| crystal | symmetry | theory | remark | intrinsic thermopower along the third most conductive direction at room temperature [μV K⁻¹] | intrinsic thermopower along the third most conductive direction at 600 K [μV K⁻¹] | intrinsic thermopower along the third most conductive direction at 900 K [μV K⁻¹] |
|---|---|---|---|---|---|---|
| Cu₂MgIn₂S₅ | Cm, No. 8 | r2SCAN + SOC | The undoped crystal's own electrons and holes change the coefficient by 10 μV/K or more up to 10¹⁹ per cm³ at 600 K and up to 10¹⁹ at 900 K, and the second set's often at heavier doping and lower temperature too. Those values, of which some even have their sign reversed, hang on the gap, and on giving electrons and holes the same relaxation time. r2SCAN usually makes a gap too narrow | -720 | -393 | -287 |